DFT results

Compound & Symmetry & System & Theory & Result \\
\hline
orthorhombic CoSmGe₂ & Cmcm & - & r²SCAN & vibrational entropy (50 K) 14.4 J/(mol K); vibrational entropy (100 K) 48.4 J/(mol K); vibrational entropy (200 K) 102.4 J/(mol K); vibrational entropy (298 K) 139.2 J/(mol K); vibrational entropy (600 K) 206.8 J/(mol K); vibrational entropy (1000 K) 257.2 J/(mol K) \\
tetragonal Al₅Cu₃Ru & I4̄m2 & +1.2% uniaxial strain along [100] & PBEsol+DMFT & electronic heat capacity coefficient γ 12.411 mJ/(mol K²) \\
orthorhombic Ga₂PtTi & Cmcm & - & r²SCAN & energy above hull 68 meV/atom; cohesive energy 4.68 eV/atom; states at Fermi level 0.40 per eV per atom; unenhanced Sommerfeld coefficient 3.80 mJ/(mol K²); density 10.01 g/cm³; formation energy with spin-orbit coupling -0.657 eV/atom \\
tetragonal SnAlZr₁₀Sb₄ & I422 & - & r²SCAN & energy above hull 0.0 meV/atom; cohesive energy 5.38 eV/atom; states at Fermi level 0.59 per eV per atom; unenhanced Sommerfeld coefficient 22.2 mJ/(mol K²); density 7.32 g/cm³; formation energy with spin-orbit coupling -0.757 eV/atom \\
trigonal MoZrSi₂C₄ & P3m1 & P3m1 order with 20% unlike pairs & PBEsol+DMFT & electronic heat capacity coefficient γ 4.664 mJ/(mol K²) \\
rhombohedral Sn₂Na₅ & R3̄m & - & r²SCAN & vibrational entropy (50 K) 53.2 J/(mol K); vibrational entropy (100 K) 130.9 J/(mol K); vibrational entropy (200 K) 237.3 J/(mol K); vibrational entropy (298 K) 303.8 J/(mol K); vibrational entropy (600 K) 424.2 J/(mol K); vibrational entropy (1000 K) 513.1 J/(mol K) \\
sanguite (CuKCl₃) & P2₁/c & - & r²SCAN & isochoric heat capacity (50 K) 48.0 J/(mol K); isochoric heat capacity (100 K) 86.0 J/(mol K); isochoric heat capacity (200 K) 111.5 J/(mol K); isochoric heat capacity (298 K) 118.5 J/(mol K); isochoric heat capacity (600 K) 123.0 J/(mol K); isochoric heat capacity (1000 K) 124.0 J/(mol K) \\
trigonal CrMn₃Te₄ & P3̄m1 & - & r²SCAN & energy above hull 77 meV/atom; cohesive energy 3.26 eV/atom; states at Fermi level 0.51 per eV per atom; unenhanced Sommerfeld coefficient 9.60 mJ/(mol K²); density 6.28 g/cm³; formation energy with spin-orbit coupling -0.469 eV/atom \\
orthorhombic NiV₅ & Cmmm & - & r²SCAN & energy above hull 47 meV/atom; cohesive energy 4.74 eV/atom; states at Fermi level 1.05 per eV per atom; unenhanced Sommerfeld coefficient 14.82 mJ/(mol K²); density 6.81 g/cm³ \\
tetragonal AuCoP & P4/nmm & - & PBEsol+DMFT & electronic heat capacity coefficient γ 4.617 mJ/(mol K²) \\
TaCrB4 & P6/mmm & - & r²SCAN & energy above hull 7 meV/atom; cohesive energy 6.59 eV/atom; states at Fermi level 0.20 per eV per atom; unenhanced Sommerfeld coefficient 2.82 mJ/(mol K²); density 8.90 g/cm³; formation energy with spin-orbit coupling -0.555 eV/atom \\
hexagonal Bi₂AlLa & P6/mmm & - & r2SCAN+rVV10 & energy above hull 42 meV/atom; cohesive energy 3.89 eV/atom; states at Fermi level 0.26 per eV per atom; unenhanced Sommerfeld coefficient 2.48 mJ/(mol K²); density 8.18 g/cm³; formation energy with spin-orbit coupling -0.611 eV/atom \\